Computed values

Within r²SCAN+D3(BJ), the Ru₂RhAl₃ (110) surface (space group P4/mmm) (6.3 Å film) is found to have an electronic DOS in a window of about ±0.2 eV centered on the Fermi energy of 0.665 states/eV per atom. InGa₂Zn (space group Pmmm) was studied in r²SCAN+SOC, where its electronic DOS in a window of about ±0.2 eV centered on the Fermi energy equals 0.349 states/eV per atom and its Fermi velocity averaged over the Fermi surface equals 10.36 10⁵ m/s. the La₃In₂Ga₂ (010) surface (space group C2/m) (8.3 Å film) was studied in HSE12, where its electronic DOS in a window of about ±0.2 eV centered on the Fermi energy equals 0.555 states/eV per atom. Au₂AgSn₂ (space group P-3m1) was studied in r2SCAN meta-GGA, where its electronic DOS in a window of about ±0.2 eV centered on the Fermi energy equals 0.327 states/eV per atom, its Drude ħω_p (rms average over x, y and z) equals 6.682 eV, its ħω_p,ab equals 6.207 eV, its c-axis Drude plasma frequency equals 7.543 eV, its orientationally averaged ρλ figure of merit equals 12.79 10⁻¹⁶ Ω m² and its product of resistivity and electron mean free path in the ab plane equals 13.82 10⁻¹⁶ Ω m². Within r²SCAN+rVV10, romarchite (SnO) is found to have an electronic DOS in a window of about ±0.2 eV centered on the Fermi energy of 0.035 states/eV per atom. Hf₃Ru₄Zn (space group R-3m) (+3% biaxial strain in the (0001) plane) was studied in GGA-PBEsol, where its electronic DOS in a window of about ±0.2 eV centered on the Fermi energy equals 0.465 states/eV per atom, its E(ε) − E(0) equals 29.82 meV atom⁻¹ and its direction-averaged in-plane stress σip (positive for tension) equals 9.873 GPa. trigonal BaSi2 (space group P-3m1) was studied in HSE06 hybrid DFT, where its electronic DOS in a window of about ±0.2 eV centered on the Fermi energy equals 0.208 states/eV per atom and its Fermi velocity averaged over the Fermi surface equals 6.745 10⁵ m/s. RuNi (space group P4/nmm) was studied in r2SCAN meta-GGA, where its electronic DOS in a window of about ±0.2 eV centered on the Fermi energy equals 1.273 states/eV per atom, its Fermi velocity averaged over the Fermi surface equals 3.605 10⁵ m/s, its Drude ħω_p (rms average over x, y and z) equals 7.094 eV, its ħω_p,ab equals 7.515 eV, its c-axis Drude plasma frequency equals 6.165 eV and its orientationally averaged ρλ figure of merit equals 4.527 10⁻¹⁶ Ω m². Within WC, CaPdAuP₂ (space group I-4m2) is found to have an electronic DOS in a window of about ±0.2 eV centered on the Fermi energy of 0.253 states/eV per atom. Within HSE06 hybrid DFT, TaV2C2 (space group Immm) is found to have an electronic DOS in a window of about ±0.2 eV centered on the Fermi energy of 0.302 states/eV per atom, an arithmetic mean of the Voigt and Reuss shear moduli of 135.4 GPa, a polycrystalline Young's modulus (Hill) of 345.7 GPa, a ν_VRH of 0.276, a polycrystalline longitudinal elastic wave velocity vl of 6.933 km/s and a polycrystalline transverse sound velocity of 3.855 km/s. Zr₄RuNi (space group P4/mmm) was studied in WC, where its electronic DOS in a window of about ±0.2 eV centered on the Fermi energy equals 0.959 states/eV per atom. Within r2SCAN meta-GGA, RhCuTe₄ (space group P2/m) (+0.8% uniaxial strain along [100]) is found to have an electronic DOS in a window of about ±0.2 eV centered on the Fermi energy of 0.292 states/eV per atom, an E(ε) − E(0) of 0.216 meV atom⁻¹ and a uniaxial normal stress (compression negative) of 0.391 GPa. Ag₅Cu₃ (space group P4/mmm) (-1.5% uniaxial strain along [110]) was studied in rMS-RPBEl, where its electronic DOS in a window of about ±0.2 eV centered on the Fermi energy equals 0.271 states/eV per atom. Within LAK, PbGe3C2 (space group P3m1) is found to have an electronic DOS in a window of about ±0.2 eV centered on the Fermi energy of 0.107 states/eV per atom. Within MS-B86bl, Pd₅Ag₂S (space group I4mm) is found to have an electronic DOS in a window of about ±0.2 eV centered on the Fermi energy of 0.378 states/eV per atom. AgLaPt (space group P4/nmm) was studied in rVV10, where its electronic DOS in a window of about ±0.2 eV centered on the Fermi energy equals 0.462 states/eV per atom. Within GGA-PBEsol, the MnCu₂Zn₆ (010) surface (space group C2/m) (3.8 Å film) (remark: not the ground state) is found to have an electronic DOS in a window of about ±0.2 eV centered on the Fermi energy of 0.491 states/eV per atom and a largest on-site spin moment of 3.611 μ_B. HfSn₂ (space group Cmcm) (-1.5% biaxial strain in the (001) plane) was studied in DFT-LDA, where its electronic DOS in a window of about ±0.2 eV centered on the Fermi energy equals 0.383 states/eV per atom. Within GGA-PBEsol, VO₂ (space group Pnnm) (on the lattice of MnO2) is found to have an electronic DOS in a window of about ±0.2 eV centered on the Fermi energy of 0.498 states/eV per atom, a near-EF spin polarization of 88.04 % and a largest on-site spin moment of 1.015 μ_B. Within r2SCAN meta-GGA, Mn4Co3Fe (space group P4/mmm) (remark: doubtful) is found to have an electronic DOS in a window of about ±0.2 eV centered on the Fermi energy of 0.685 states/eV per atom, a near-EF spin polarization of 80.30 %, an arithmetic mean of the Voigt and Reuss shear moduli of 100.9 GPa, a polycrystalline Young's modulus (Hill) of 250.8 GPa, an elastic stiffness constant C11 of 257.7 GPa and an elastic stiffness constant C12 of 114.3 GPa. the NbW₄ (100) surface (space group C2/m) (19.4 Å film) was studied in r2SCAN meta-GGA, where its electronic DOS in a window of about ±0.2 eV centered on the Fermi energy equals 0.489 states/eV per atom. Within TPSS, FeCo₂PtN (space group P4/mmm) (+2% biaxial strain in the (001) plane, other dimensions held) is found to have an electronic DOS in a window of about ±0.2 eV centered on the Fermi energy of 0.669 states/eV per atom, a near-EF spin polarization of -68.87 % and a largest on-site spin moment of 2.599 μ_B. Within HSE06 hybrid DFT, Ti₂CoPd₂Si₄ (space group P-3m1) is found to have an electronic DOS in a window of about ±0.2 eV centered on the Fermi energy of 0.475 states/eV per atom. the MnRh₅Cu₂ (100) surface (space group I4/mmm) (9.4 Å film) was studied in r2SCAN meta-GGA (remark: doubtful), where its electronic DOS in a window of about ±0.2 eV centered on the Fermi energy equals 1.248 states/eV per atom, its near-EF spin polarization equals 35.99 % and its largest on-site spin moment equals 4.228 μ_B. Within HSE06 hybrid DFT, Au₄CuIn₄ (space group I-42m) is found to have an electronic DOS in a window of about ±0.2 eV centered on the Fermi energy of 0.273 states/eV per atom. Within rVV10, Ti₂Ir₂Co₂ZnGa (space group P-4m2) is found to have an electronic DOS in a window of about ±0.2 eV centered on the Fermi energy of 0.397 states/eV per atom, a near-EF spin polarization of 82.83 % and a largest on-site spin moment of 0.670 μ_B. Within DFT-LDA, the LaYSeS (11-20) surface (space group R3m) (4.0 Å film) is found to have an electronic DOS in a window of about ±0.2 eV centered on the Fermi energy of 0.933 states/eV per atom. HfZrCoSi₂ (space group C2/m) was studied in GGA-PBEsol, where its electronic DOS in a window of about ±0.2 eV centered on the Fermi energy equals 0.677 states/eV per atom. Within HSE06 hybrid DFT, NdIrP (space group I4₁md) is found to have an electronic DOS in a window of about ±0.2 eV centered on the Fermi energy of 0.363 states/eV per atom, a near-EF spin polarization of 1.07 % and a largest on-site spin moment of 2.866 μ_B. LiBa₂RuO₆ (space group Fm-3m) was studied in r²SCAN+rVV10, where its electronic DOS in a window of about ±0.2 eV centered on the Fermi energy equals 0.570 states/eV per atom. Within AM05, Ba₂SrCd₂ (space group P-3m1) is found to have an electronic DOS in a window of about ±0.2 eV centered on the Fermi energy of 1.214 states/eV per atom. BaNi₂P₂ (space group I4/mmm) (+2.4% biaxial strain in the (001) plane) was studied in HSE06 hybrid DFT, where its electronic DOS in a window of about ±0.2 eV centered on the Fermi energy equals 0.459 states/eV per atom, its E(ε) − E(0) equals 12.22 meV atom⁻¹ and its direction-averaged in-plane stress σip (positive for tension) equals 4.306 GPa.